Calculated properties

Calculations on amorphous Ge11Se89 with r²SCAN+rVV10 (remark: a learned potential made the glass; its conductivities tend to be high) yield a 300 K min. thermal conductivity (Cahill-Pohl) of 0.22 W m-1 K-1, a high-temperature limit of the Cahill-Pohl minimum thermal conductivity of 0.22 W m-1 K-1, a longitudinal acoustic (LA) sound velocity v<sub>LA</sub> of 1.92 km/s and a shear wave velocity of 1.00 km/s.
Calculations on Mn2CoB2 (space group P4/mbm) with r2SCAN yield a max. atomic moment of 2.78 μB, a magnetization of 1.78 T, a magnitude of the spin polarization at the Fermi level of 48 % and an energy advantage of parallel spin alignment over the best alternative arrangement of 95 meV per magnetic atom.
Calculations on Na<sub>3</sub>Cu<sub>2</sub>FeO<sub>6</sub> (space group C2/m) with r²SCAN+U yield a bulk elastic modulus of 97 GPa.
With r2SCAN, we obtain for SrNb2O6 (space group Pbam) (remark: without LO-TO splitting) a maximum zone-center phonon frequency (no LO-TO splitting) of 863 cm-1.
With r²SCAN+rVV10, we obtain for Na<sub>2</sub>InNpCl<sub>6</sub> (space group R3) a site-projected magnetic moment of Np of 3.69 μB.
Calculations on Nb3Cu (space group P4/nmm) with r2SCAN yield a magnetic moment of 0.0 μ_B/atom.
With r²SCAN+rVV10, we obtain for SrZn<sub>2</sub>Sb<sub>2</sub> (space group Amm2) an optical reflectivity R at 450 nm of 50 %, an optical reflectivity R at 550 nm of 43 %, an optical reflectivity R at 633 nm of 39 % and an optical reflectivity R at 650 nm of 39 %.
With r²SCAN+rVV10, we obtain for C<sub>14</sub>H<sub>22</sub>Cu<sub>3</sub>O<sub>16</sub>S<sub>2</sub> (space group P-1) an elastic constant C<sub>44</sub> of 6.9 GPa, an elastic constant C<sub>55</sub> of 9.9 GPa, an elastic constant C<sub>66</sub> of 9.5 GPa, an elastic constant C<sub>14</sub> of 1.1 GPa, an elastic constant C<sub>15</sub> of 3.4 GPa and an elastic constant C<sub>16</sub> of 1.5 GPa.
Calculations on NbCu<sub>2</sub> (space group Fd-3m) with LDA (remark: doubtful: a missing or small moment may come from starting with too little spin, or none) yield a density of states within about 0.4 eV of the Fermi energy of 1.308 states/eV per atom and a largest single-site spin moment (m<sub>max</sub>) of 0.000 μB.
Calculations on CeB<sub>2</sub>O<sub>4</sub>Cl (space group P-1) with r²SCAN+U yield an elastic constant C<sub>45</sub> of 3.1 GPa, an elastic constant C<sub>46</sub> of 1.6 GPa and an elastic constant C<sub>56</sub> of -7.3 GPa.
Calculations on Sc<sub>3</sub>GaS<sub>6</sub> (space group Cmc2<sub>1</sub>) with r²SCAN with spin–orbit coupling yield a SOC-induced valence-band spin splitting of 0.00 meV and a conduction-band spin splitting Δ<sub>c</sub> of 0.00 meV.
Measurements on CoPS (pyrite-type derivative, tetragonal) find a density of 5.08 g/cm³ (298 K, X-ray density). Calculations on CoPS (space group Pbca) with r2SCAN yield a modulus of rigidity of 130 GPa, a Young's modulus of 304 GPa, a ν of 0.17, a crystal density of 5.07 g cm⁻³, a bulk modulus (K) of 153 GPa and a Ranganathan–Ostoja-Starzewski anisotropy index of 0.20.
Calculations on NH<sub>4</sub>Ni(HCO<sub>2</sub>)Cl<sub>2</sub> (space group C2/c) with r²SCAN+U+rVV10 yield a magnetic moment of 0.2 μ_B/atom.
With r²SCAN+rVV10, we obtain for C<sub>16</sub>H<sub>14</sub>N<sub>2</sub>O<sub>6</sub>S<sub>2</sub> (space group P2<sub>1</sub>/c) an absolute value of the nuclear quadrupole coupling constant of sulfur of 10.6 MHz and a highest-frequency S NQR line of 5.30 MHz.
With r²SCAN+U, we obtain for a (01-12)-oriented Mg<sub>3</sub>Ni<sub>3</sub>MnO<sub>8</sub> surface (space group R-3m) a specific surface energy of 1.2 J m⁻².
With r²SCAN+U+rVV10, we obtain for Cs4CoCl6 (space group Cc) a shortest Co–Cl bond length of 2.25 Å and a shortest Cs–Cl bond length of 3.29 Å.